orthorhombic Ba2Sb2Zn [#72]; r²SCAN+rVV10; conventional cell volume: 710.0 Å³; number of atoms in the cell: 20; volume per atom: 35.50 Å³
hexagonal AuN4PdRe2 [#187]; r2SCAN meta-GGA; conventional cell volume: 91.44 Å³; number of formula units Z: 1
tetragonal Ir3Mg [#139]; r2SCAN meta-GGA; volume of the conventional unit cell: 115.1 Å³; number of formula units Z: 2; volume per atom: 14.39 Å³
orthorhombic Cr11SbSi24 [#22]; r²SCANh; cell volume (Z = 4): 1729 Å³; volume per atom: 12.01 Å³
orthorhombic Ga3HfRh6Zr2 [#71]; r2SCAN meta-GGA; unit cell volume: 370.5 Å³; number of atoms in the cell: 24
tetragonal Pb3Se4Sn [#123]; rSCAN; unit-cell volume (Z = 1): 230.2 Å³
Y3MgCo4 [Pmm2]; r2SCAN meta-GGA; unit cell volume (Z = 1): 157.4 Å³
orthorhombic Co2PtSc6 [#71]; r2SCAN meta-GGA; conventional cell volume: 680.4 Å³; number of formula units Z: 4
stannite BeCu2S4Sn; GGA-PBEsol; unit cell volume: 287.2 Å³; number of atoms in the cell: 16
FeCoAs [P4/nmm]; r2SCAN meta-GGA; unit cell volume: 81.36 Å³; number of atoms in the cell: 6; volume per atom: 13.56 Å³
C18H10Cl2 [P-1]; r²SCAN+D3(BJ); unit cell volume: 616.1 Å³; number of atoms in the cell: 60
monoclinic CrMo3N4 [#12]; PET-OMat-S (machine-learned potential); cell volume (16 atoms): 154.7 Å³; volume per atom: 9.669 Å³
tetragonal La2CH2 [#119]; SevenNet-l3i5+D3(BJ) (machine-learned potential); unit-cell volume: 262.6 Å³; number of formula units Z: 2
Rb2Hg(CN)4 [Fd-3m]; r²SCAN+rVV10; volume of the unit cell (88 atoms): 2252 Å³; volume per atom: 25.59 Å³
tetragonal AuSbSr2 [#139]; N12-SX; unit cell volume (Z = 2): 244.3 Å³
Nb4ZnGeC2 [P-6m2]; r2SCAN meta-GGA; unit-cell volume (8 atoms): 115.7 Å³
triclinic F6KLi2Mn [#2]; r²SCAN+U; volume of the conventional unit cell (Z = 2): 262.2 Å³; volume per atom: 13.11 Å³
rhombohedral ordered Sc0.8In0.2N [#166]; PET-OMAD-S (machine-learned potential); volume of the conventional unit cell (hexagonal axes, 30 atoms): 342.8 Å³; volume per atom: 11.43 Å³
CaO2 [C2/c]; BLYP+D3(BJ); cell volume V (12 atoms): 154.5 Å³; volume per atom: 12.87 Å³
cubic krypton [#229]; r²SCAN+D3(BJ) (remark: doubtful: two programs disagree under rVV10); unit cell volume: 94.98 Å³; number of atoms in the cell: 2
trigonal Ag7AuCu [#149]; EAM (force field); cell volume: 148.6 Å³; number of atoms in the cell: 9
monoclinic magnesium pyroarsenate [#14]; r2SCAN meta-GGA; unit-cell volume (Z = 4): 532.0 Å³
K2NaGeOF5 [I4mm]; HSE06 hybrid DFT; unit cell volume (Z = 2): 285.9 Å³; volume per atom: 14.29 Å³
LiVH4 [I41md]; GGA-PBEsol (remark: not the ground state); cell volume: 188.7 Å³; number of formula units Z: 4